{"formula": "Cr2Hf2C3", "sg": "C2/m", "xc": "PET-OMat-S (machine-learned potential)", "cell volume [Å³]": 162.9, "number of formula units Z": 2, "volume per atom [Å³]": 11.63}
{"formula": "PdPtSi2", "sg": "Pmc21", "xc": "PET-OMat-S (machine-learned potential)", "cell volume [Å³]": 121.7, "number of atoms in the cell": 8, "volume per atom [Å³]": 15.21}
{"formula": "AgScSO5", "sg": "C2/c", "xc": "r2SCAN-L", "cell volume [Å³]": 419.0, "number of formula units Z": 4}
{"formula": "Li2FeSiS4", "sg": "Pmn21", "xc": "r2SCAN", "cell volume [Å³]": 310.7, "number of atoms in the cell": 16}